DFT results

| Formula | Symmetry | System | Theory | Transition level above valence band (+1/-1) [eV] | Transition level below conduction band (+1/-1) [eV] |
|---|---|---|---|---|---|
| InAsSe3 | Cmc2_1 | interstitial H | DD-RSH-CAM | 0.85 | 0.40 |